r²SCAN run on NbMn6AlC2 in Fm-3m finished: unit cell volume (Z = 4) = 495.2 Å³, volume per atom = 12.38 Å³
r²SCAN run on TaPt in Pmma finished: unit cell volume = 64.77 Å³, number of formula units Z = 2
PET-MAD-S 1.6 (machine-learned potential) run on IrBiSe in P2₁3, #198 finished: unit cell volume (Z = 4) = 256.0 Å³
r²SCAN run on Zr₃InB in Pm3̄m, #221 finished: unit cell volume (Z = 1) = 101.1 Å³